rhombohedral Ag₃As₂Rb₃ (R3̄m, rhombohedral) / PET-OMat-S (machine-learned potential) / elastic tensor component C44 8.30 GPa / Voigt-Reuss-Hill Poisson ratio ν_VRH 0.345 / isotropic aggregate V_P 2.387 km s⁻¹ / transverse elastic wave velocity in the polycrystal 1.162 km s⁻¹ / elastic Debye temperature θ_D 122.8 K